Compound, Symmetry, System, Theory, Remark, Result
La6AgN3, P2_1/m, -, r2SCAN+rVV10, -, energy above hull (E_hull) 106 meV atom⁻¹; cohesive energy (E_coh) 5.22 eV per atom; mass density 6.48 g cm⁻³
CsCl-type LaTl, Pm-3m, -, r2SCAN+rVV10, -, mass density 9.24 g cm⁻³; cohesive energy (E_coh) 3.84 eV per atom; Fermi-level density of states 0.716 per eV per atom
Zr8AlGa, P4/m, -, DFT (PBEsol), -, lowest zone-centre optic mode frequency (negative when imaginary) 31.66 cm^-1
ScGeSe3, Cmc21, holes, r2SCAN with spin–orbit coupling, "The undoped crystal's own electrons and holes change the coefficient by 10 μV/K or more up to 10²¹ per cm³ at 300 K, up to 10²¹ at 600 K and up to 10²¹ at 900 K, and the second set's often at heavier doping and lower temperature too. Those values, of which some even have their sign reversed, hang on the overlap, and on giving electrons and holes the same relaxation time. r2SCAN can close a real gap. HSE06 gives these bands no gap", (PF/τ)_max (300 K) 0.00046 ×10¹⁰ W/(m K² s); (PF/τ)_max (600 K) 0.00024 ×10¹⁰ W/(m K² s)
TaMn, I4_1/amd, -, r2SCAN+DMFT at 600 K with a fixed double counting, -, magnetic-ion PDOS normalized to the total DOS at the poorer DMFT gap edge (0 when the gap is absent or determined by a wide band) 0.00 %
GaCrF6, R-3, temperature: 300, Boltzmann equation in the hybrid HSE06, without scattering by spins, Tr(κph)/3 at 300 K at the HSE06 level 8.82 W/(m·K); smallest principal value of the HSE06 BTE lattice thermal conductivity tensor at 300 K 7.62 W/(m·K); max-to-min anisotropy ratio of the phonon thermal conductivity at 300 K from HSE06 BTE calculations 1.47
CsBiSeS, R3m, -, r2SCAN+rVV10 shifted to the HSE06 gap, -, RI (long-wavelength limit) 2.82; high-frequency dielectric constant 7.97; refractive index at a wavelength of 589 nm 3.22; long-wavelength birefringence 0.230; Δn(589 nm) 0.393; direct absorption onset at α = 1 μm⁻¹ 2.46 eV
Ba2Cd2As3, C2/m, -, r2SCAN+rVV10, -, G 30 GPa; elastic modulus (E) 75 GPa